Calculated properties

Compound  Space group  Functional  Result
IrRuBaSi2  I-4m2, No. 119  r2SCAN  electric field gradient V_zz at Si 2.86 ×10²¹ V/m²; (V_xx − V_yy)/V_zz at the Si site 0.21
NaAg2OsCl8  P2/m  r2SCAN+rVV10  electric field gradient V_zz at Na -0.93 ×10²¹ V/m²; (V_xx − V_yy)/V_zz at the Na site 0.72; modulus of the sodium nuclear quadrupole coupling e²Qq/h 2.35 MHz; maximum sodium nuclear quadrupole resonance (NQR) frequency 1.27 MHz; (V_xx − V_yy)/V_zz at the Ag site 0.12
YGdPBr2  P3m1, No. 156  r2SCAN+rVV10  electric field gradient V_zz at P 0.39 ×10²¹ V/m²; (V_xx − V_yy)/V_zz at the P site 0.06
M'-YTaO4  P2/c  r2SCAN  electric field gradient V_zz at Y -4.36 ×10²¹ V/m²; (V_xx − V_yy)/V_zz at the Y site 0.23; electric field gradient V_zz at Ta -29.5 ×10²¹ V/m²; (V_xx − V_yy)/V_zz at the Ta site 0.20; modulus of the tantalum nuclear quadrupole coupling e²Qq/h 2260 MHz; maximum tantalum nuclear quadrupole resonance (NQR) frequency 482 MHz
Sc2Ba2Ge2O  I4/mmm, No. 139  r2SCAN+rVV10  electric field gradient V_zz at O -0.67 ×10²¹ V/m²; (V_xx − V_yy)/V_zz at the O site 0.00; modulus of the oxygen nuclear quadrupole coupling e²Qq/h 0.418 MHz; maximum oxygen nuclear quadrupole resonance (NQR) frequency 0.125 MHz
Ca8Sb5S  I-4, No. 82  r2SCAN+rVV10  electric field gradient V_zz at S 1.84 ×10²¹ V/m²; (V_xx − V_yy)/V_zz at the S site 0.00; modulus of the sulfur nuclear quadrupole coupling e²Qq/h 3.08 MHz; maximum sulfur nuclear quadrupole resonance (NQR) frequency 1.54 MHz
NiAs-type SnPt  -  r2SCAN  electric field gradient V_zz at Sn 5.97 ×10²¹ V/m²; (V_xx − V_yy)/V_zz at the Sn site 0.00
C16H14CdN6S4  P-1, No. 2  r2SCAN+rVV10  electric field gradient V_zz at Cd 8.82 ×10²¹ V/m²; (V_xx − V_yy)/V_zz at the Cd site 0.12
CoNa2TeO6  Cc, No. 9  r2SCAN+U  electric field gradient V_zz at Co -14.2 ×10²¹ V/m²; (V_xx − V_yy)/V_zz at the Co site 0.53; modulus of the cobalt nuclear quadrupole coupling e²Qq/h 144 MHz; maximum cobalt nuclear quadrupole resonance (NQR) frequency 29.9 MHz; electric field gradient V_zz at Te 5.22 ×10²¹ V/m²; (V_xx − V_yy)/V_zz at the Te site 0.20
C12H33F12N6NaO12Si2  P-1, No. 2  r2SCAN+rVV10  electric field gradient V_zz at Na 0.63 ×10²¹ V/m²; (V_xx − V_yy)/V_zz at the Na site 0.83; modulus of the sodium nuclear quadrupole coupling e²Qq/h 1.57 MHz; maximum sodium nuclear quadrupole resonance (NQR) frequency 0.872 MHz; electric field gradient V_zz at Si -0.21 ×10²¹ V/m²; (V_xx − V_yy)/V_zz at the Si site 0.74
PtPd3B  Imma, No. 74  r2SCAN  electric field gradient V_zz at B 0.47 ×10²¹ V/m²; (V_xx − V_yy)/V_zz at the B site 0.86; modulus of the boron nuclear quadrupole coupling e²Qq/h 0.465 MHz; maximum boron nuclear quadrupole resonance (NQR) frequency 0.259 MHz
TaRhCa2O6  P21/c, No. 14  r2SCAN  electric field gradient V_zz at Ca -2.15 ×10²¹ V/m²; (V_xx − V_yy)/V_zz at the Ca site 0.19; modulus of the calcium nuclear quadrupole coupling e²Qq/h 2.13 MHz; maximum calcium nuclear quadrupole resonance (NQR) frequency 0.454 MHz; electric field gradient V_zz at Rh 1.44 ×10²¹ V/m²; (V_xx − V_yy)/V_zz at the Rh site 0.75
PtIr3La2As4  P-4m2, No. 115  r2SCAN  electric field gradient V_zz at La 1.15 ×10²¹ V/m²; (V_xx − V_yy)/V_zz at the La site 0.82; modulus of the lanthanum nuclear quadrupole coupling e²Qq/h 5.73 MHz; maximum lanthanum nuclear quadrupole resonance (NQR) frequency 1.14 MHz
Co5V2O12H4  C2/m, No. 12  r2SCAN+U  electric field gradient V_zz at V -1.44 ×10²¹ V/m²; (V_xx − V_yy)/V_zz at the V site 0.54; modulus of the vanadium nuclear quadrupole coupling e²Qq/h 1.81 MHz; maximum vanadium nuclear quadrupole resonance (NQR) frequency 0.376 MHz; electric field gradient V_zz at H 4.14 ×10²¹ V/m²; (V_xx − V_yy)/V_zz at the H site 0.02
UBa2CsO5  Immm, No. 71  r2SCAN+U  electric field gradient V_zz at Cs 16.0 ×10²¹ V/m²; (V_xx − V_yy)/V_zz at the Cs site 0.28; modulus of the cesium nuclear quadrupole coupling e²Qq/h 1.33 MHz; maximum cesium nuclear quadrupole resonance (NQR) frequency 0.282 MHz; electric field gradient V_zz at Ba 9.79 ×10²¹ V/m²; (V_xx − V_yy)/V_zz at the Ba site 0.29
LiEuSb  Pnma  r2SCAN+rVV10  electric field gradient V_zz at Li 0.05 ×10²¹ V/m²; (V_xx − V_yy)/V_zz at the Li site 0.32; modulus of the lithium nuclear quadrupole coupling e²Qq/h 0.046 MHz; maximum lithium nuclear quadrupole resonance (NQR) frequency 0.023 MHz; electric field gradient V_zz at Eu 3.64 ×10²¹ V/m²; (V_xx − V_yy)/V_zz at the Eu site 0.45
HfMn4B2  Cmmm  r2SCAN  electric field gradient V_zz at Hf -11.9 ×10²¹ V/m²; (V_xx − V_yy)/V_zz at the Hf site 0.12; modulus of the hafnium nuclear quadrupole coupling e²Qq/h 967 MHz; maximum hafnium nuclear quadrupole resonance (NQR) frequency 207 MHz; electric field gradient V_zz at B -0.31 ×10²¹ V/m²; (V_xx − V_yy)/V_zz at the B site 0.15
Pt3SrAs  I4mm, No. 107  r2SCAN  electric field gradient V_zz at Sr 1.51 ×10²¹ V/m²; (V_xx − V_yy)/V_zz at the Sr site 0.00; modulus of the strontium nuclear quadrupole coupling e²Qq/h 11.1 MHz; maximum strontium nuclear quadrupole resonance (NQR) frequency 1.85 MHz; electric field gradient V_zz at As -4.86 ×10²¹ V/m²; (V_xx − V_yy)/V_zz at the As site 0.00
SnCuTlCl6  P-31c, No. 163  r2SCAN+rVV10  electric field gradient V_zz at Tl -5.29 ×10²¹ V/m²; (V_xx − V_yy)/V_zz at the Tl site 0.00; electric field gradient V_zz at Cu 1.54 ×10²¹ V/m²; (V_xx − V_yy)/V_zz at the Cu site 0.00; modulus of the copper nuclear quadrupole coupling e²Qq/h 8.19 MHz; maximum copper nuclear quadrupole resonance (NQR) frequency 4.09 MHz
CoInGa2O6  C2/c  r2SCAN+U  electric field gradient V_zz at Co 11.4 ×10²¹ V/m²; (V_xx − V_yy)/V_zz at the Co site 0.15; modulus of the cobalt nuclear quadrupole coupling e²Qq/h 116 MHz; maximum cobalt nuclear quadrupole resonance (NQR) frequency 24.8 MHz; electric field gradient V_zz at In 6.38 ×10²¹ V/m²; (V_xx − V_yy)/V_zz at the In site 0.14
C36H26Cd2Cl4N8  P-1, No. 2  r2SCAN+rVV10  electric field gradient V_zz at Cd -7.99 ×10²¹ V/m²; (V_xx − V_yy)/V_zz at the Cd site 0.69
ZnNiY2  Amm2, No. 38  r2SCAN  electric field gradient V_zz at Ni -3.78 ×10²¹ V/m²; (V_xx − V_yy)/V_zz at the Ni site 0.54; modulus of the nickel nuclear quadrupole coupling e²Qq/h 14.8 MHz; maximum nickel nuclear quadrupole resonance (NQR) frequency 7.76 MHz; electric field gradient V_zz at Zn 4.89 ×10²¹ V/m²; (V_xx − V_yy)/V_zz at the Zn site 0.94
PbRhCeH2  P63/mmc, No. 194  r2SCAN  electric field gradient V_zz at Rh -0.88 ×10²¹ V/m²; (V_xx − V_yy)/V_zz at the Rh site 0.00; electric field gradient V_zz at Pb 89.4 ×10²¹ V/m²; (V_xx − V_yy)/V_zz at the Pb site 0.00; electric field gradient V_zz at H 0.90 ×10²¹ V/m²; (V_xx − V_yy)/V_zz at the H site 0.00
C32H30CoN2O10  P-1, No. 2  r2SCAN+rVV10  electric field gradient V_zz at N -7.00 ×10²¹ V/m²; (V_xx − V_yy)/V_zz at the N site 0.20; modulus of the nitrogen nuclear quadrupole coupling e²Qq/h 3.46 MHz; maximum nitrogen nuclear quadrupole resonance (NQR) frequency 2.77 MHz; electric field gradient V_zz at Co 11.2 ×10²¹ V/m²; (V_xx − V_yy)/V_zz at the Co site 0.56